First-principles data

chalcopyrite LiInTe2 [I-42d]
functional: G0W0@r²SCAN, with spin-orbit coupling where it matters, at 300 K
m*_DOS (holes, G0W0): 0.59 m₀